First-principles data

La2ScNbO7 (#74) by r²SCAN -> total magnetic moment 0.00 μB per formula unit
Pt4Ge3Sb2Te3 (#2) by r2SCAN+rVV10 -> magnetic moment per formula unit 0.00 μB
CuV2O6 (P-1) by SCAN+rVV10 -> magnetic moment per formula unit 1.00 μB
Cd4FeOTeSe3 (#1) by SCAN+rVV10 (remark: another spin order may be lower) -> total magnetic moment 4.01 μB per formula unit
TaGe (P4/nmm) by r²SCAN -> magnetic moment 0.00 μB/formula unit
Rb2CuNiCl6 (#164) by mBEEF (remark: another spin order may be lower) -> magnetic moment 3.0 μB/formula unit
NbMn8Fe3 (#156) by PBEsol (remark: doubtful; another spin order may be lower) -> total spin moment 2.86 μB/formula unit
CaCu2HfO4 (#58) by r²SCAN -> total magnetic moment 0.00 μB per formula unit
Sr3Cu2O4 (#38) by r²SCAN -> magnetic moment 0.00 μB/formula unit
FeCoPdNi (#47) by LDA (remark: another spin order may be lower) -> total spin moment per formula unit 5.43 μB
I-Cu2MoS4 (#121) by r2SCAN+rVV10 -> total magnetic moment 0.00 μB/formula unit
Ba2Fe2OSe2F2 (#139) by HSE06 (remark: other calculations of this phase find no net moment) -> total magnetic moment 8.00 μB per formula unit
Fe3Rh4In (#47) by PBE (remark: another spin order may be lower) -> magnetic moment 12.57 μB/formula unit
MnFePt6 (#123) by LDA -> net magnetic moment 8.46 μB per formula unit
Gd2Si2O7 (C2/m) by r²SCAN -> net moment 0.00 μB/formula unit
Tb2GeCl2 (#164) by r2SCAN+D4 (remark: 4f moments left out) -> total magnetic moment 0.00 μB/formula unit
Ruddlesden–Popper Sr2FeO3F by r2SCAN+U -> net moment per formula unit 0.00 μB
Bi4Ge5BO17F (#1) by PBEsol -> total magnetic moment per formula unit 0.00 μB
CsErZnTe3 (#63) by r²SCAN (remark: 4f moments left out) -> total spin moment 0.00 μB per formula unit
Ba9Pd (#11) by r²SCAN -> total magnetic moment per formula unit 0.08 μB
Ba3MnNbO7 (Aea2) by r²SCAN (remark: another spin order may be lower) -> total magnetic moment per formula unit 3.94 μB
Ti3Ta3Mn6Ge5Si (#6) by r²SCAN -> magnetic moment 16.24 μB/formula unit
CuAl5Se8 (#216) by HSEsol -> magnetic moment 0.00 μB per formula unit
Zr9C (Cmmm) by r²SCAN -> total spin moment per formula unit 0.00 μB
HgZnO2 (#166) by HSE06 -> total magnetic moment 0.00 μB per formula unit
Sm2ZnSi (P4/mmm) by PBEsol+SOC (remark: another spin order may be lower) -> total spin moment per formula unit 11.56 μB
TiTaN3 (#14) by HSE06 -> total spin moment 0.00 μB/formula unit
Cs4RuO4 (#87) by PBEsol+SOC (remark: not the ground state) -> total spin moment per formula unit 1.99 μB
BaAg2 (#74) by r²SCAN -> total magnetic moment per formula unit 0.00 μ_B
Lu2B4O9 (#2) by r2SCAN+rVV10 -> total spin moment per formula unit 0.00 μB
MoZrCrN3 (#156) by HSE06 (remark: not the ground state) -> total spin moment per formula unit 0.00 μB
Cd2Ga4SiP4S4 (P-4) by r²SCAN -> total spin moment 0.00 μB/formula unit